Computed values

Cr19NdO48 (space group R3, no. 146) / Boltzmann equation in r2SCAN+U (remark: without scattering by spins) / lattice thermal conductivity anisotropy κ_max/κ_min at 300 K (r2SCAN+U, BTE): 1.05 / r2SCAN+U BTE phonon thermal conductivity κ_ph in the direction of poorest heat conduction at 300 K: 0.75 W/(m·K) / r2SCAN+U BTE lattice thermal conductivity κ_lat at 300 K, averaged over x, y and z: 0.77 W/(m·K)